| crystal | method | A_{100}/A_total [%] | fraction of the surface made up of the dominant crystal faces [%] | facet-to-facet variation in work function [meV] | surface stress (mean) [N/m] |
|---|---|---|---|---|---|
| CuZn (B2) under conditions of zinc richness 0.49 | VASP (PBEsol) | 19.9 | 77.2 | 256 | 1.32 |